Calculations on C6H5N3O (space group P21/c) with r²SCAN+rVV10 shifted to the HSE06 gap yield a refractive index n_b at 589 nm of 1.83, an index of refraction at 589 nm along a principal axis tilted 14° from a of 1.86 and a refractive index at 589 nm at 41° to the c axis of 1.98. Calculations on the potassium vanadium oxide KV6O11 (space group P21) with r²SCAN+U shifted to the HSE06 gap yield an index of refraction at 589 nm along a principal axis tilted 17° from a of 3.06, a refractive index n_b at 589 nm of 2.78 and a refractive index at 589 nm at 46° to the c axis of 3.20.